Computed values

Task: estimate the r2SCAN+rVV10 result for Mg3O6Sc2 (R3m).
Answer: volume of the conventional unit cell (hexagonal axes) 397.7 Å³ and number of atoms in the cell 33

Q: What does r2SCAN+rVV10 give for rocksalt thorium monocarbide?
A: The unit cell volume is 153.0 Å³ and the number of formula units Z is 4.

Task: estimate the DFT-HSE06 result for La3MnN (P4/mmm) (remark: doubtful).
Answer: unit-cell volume 130.5 Å³ and number of atoms in the cell 5

Q: What does DFT-PBEsol give for Mg2CdZn3Se6 (P3m1)?
A: The cell volume (12 atoms) is 294.0 Å³ and the volume per atom is 24.50 Å³.